Formula  Space group  Theory  Remark  Magnetic moment [μB per formula unit]
RhTe2 (rhodium telluride)  Fm-3m, no. 225  r²SCAN  -  0.00
MoBr3 (molybdenum bromide)  Pmmn, no. 59  optB88-vdW  in its own antiferromagnetic order  0.00
Mn-Fe-Pb compound Mn2FePb  P4/mmm, no. 123  PBEsol+SOC  another spin order may be lower  8.03
Ni-Cu-Au compound Ni8CuAu3  P-6m2, no. 187  optPBE-vdW  another spin order may be lower  3.24
CuHgSeI  P212121  HSE06+D3  -  0.00
Re3FePdNi3  P4mm  r²SCAN  another spin order may be lower  3.93
InKPo2  I4/mcm, no. 140  GGA-PBE  -  0.00
K-Na-Cu-Bi compound KNa2Cu3Bi2  R-3m, no. 166  r²SCAN  -  0.00
Sc7O2N5  C2/m  r²SCAN  -  0.00
zircon-type VGdO4  -  AM05  in its own antiferromagnetic order  0.00
Cr2UO6  P-31m  r2SCAN+U  -  0.00
ScGa2O4 (scandium gallium oxide)  C2/m, no. 12  HSE  -  0.00
Hf2Pt3  I4/mmm  r²SCAN  -  0.00
Heusler AlTiCo2  -  vdW-DF2  -  1.0
Al2IrO6 (aluminum iridium oxide)  P-31c, no. 163  r²SCAN  the magnetic order is undecided  0.00
Ba3InAs3 (barium indium arsenide)  Pnma, no. 62  r²SCAN  -  0.00
USeTe  Pnma, no. 62  GGA-PBEsol  another spin order may be lower  2.01
SnB5O7F3  Cmc21, no. 36  r²SCAN  -  0.00
Gd5Ru19P12 (gadolinium ruthenium phosphide)  P-62m, no. 189  r²SCAN  -  6.83
K-Mg-Au compound K2MgAu9  Pmm2, no. 25  r²SCAN  -  0.00
VSe2 (vanadium selenide)  P-3m1, no. 164  DFT-LDA  not the ground state; doubtful  0.00
Mn3Mg3Se4Te2  P3m1, no. 156  r²SCAN  not the ground state  15.0
AgAuBr2 (silver gold bromide)  P21/c, no. 14  GGA-PBE  -  0.00
Fe-Pt-Zn compound FePt2Zn  P4/mmm, no. 123  DFT-LDA  -  3.33
NaWS4 (sodium tungsten sulfide)  P1, no. 1  r2SCAN+rVV10  -  0.00
Heusler Pd2TiSn  Fm-3m  BLYP  -  0.00
Ra2Pt2I  P63/mmc  r2SCAN+rVV10  the magnetic order is undecided  0.21
Heusler SnVCo2  -  r²SCAN  -  3.0
ZnIrRh2MgY  Cm, no. 8  r²SCAN  -  0.00
Ta3C2As2  R-3m, no. 166  r²SCAN  -  0.00
Fe-Cu-Ni compound Fe2CuNi  R-3m, no. 166  PW91  another spin order may be lower  5.50
Zn2SnS4 (zinc tin sulfide)  I-42m, no. 121  r²SCAN  -  0.00